Task: estimate the LAK result for Ti6Al2O (space group P-3m1, No. 164).
Answer: volume of the conventional unit cell 139.0 Å³ and number of formula units Z 1

Q: What does r²SCAN give for ZrAgZn (space group I4mm, No. 107)?
A: The volume of the conventional unit cell (Z = 2) is 107.5 Å³.

Task: estimate the TPSS result for TaNbP2 (space group P4/mmm).
Answer: volume of the conventional unit cell 64.53 Å³, number of formula units Z 1 and volume per atom 16.13 Å³

Task: estimate the r2SCAN+rVV10 result for galena (PbS) (space group Fm-3m).
Answer: volume of the conventional unit cell (8 atoms) 209.8 Å³

Task: estimate the HSE06 result for RbKCd2As2 (space group P-3m1).
Answer: volume of the conventional unit cell 189.2 Å³ and number of formula units Z 1

Task: estimate the MS2 result for rocksalt ScN.
Answer: volume of the conventional unit cell (8 atoms) 91.58 Å³

Task: estimate the r²SCAN result for LiAuBi (space group F-43m).
Answer: volume of the conventional unit cell (Z = 4) 278.5 Å³

Q: What does PET-OMat-S (machine-learned potential) give for GaAl3As3Sb (space group R3m, No. 160)?
A: The volume of the conventional unit cell (hexagonal axes) is 604.5 Å³ and the number of formula units Z is 3.

Q: What does r²SCAN give for Y3TeS2 (space group P-3m1, No. 164)?
A: The volume of the conventional unit cell is 142.0 Å³ and the number of atoms in the cell is 6.

Q: What does PET-OMat-S (machine-learned potential) give for V2Co2SiGe (space group P-4m2, No. 115)?
A: The volume of the conventional unit cell is 81.59 Å³ and the number of formula units Z is 1.

Task: estimate the PBEsol result for LaFeAl2O6 (space group P4/mmm, No. 123) (remark: not the ground state).
Answer: volume of the conventional unit cell 100.9 Å³ and number of formula units Z 1

Task: estimate the PBE result for SnSi3O8 (space group Imm2).
Answer: volume of the conventional unit cell (48 atoms) 440.9 Å³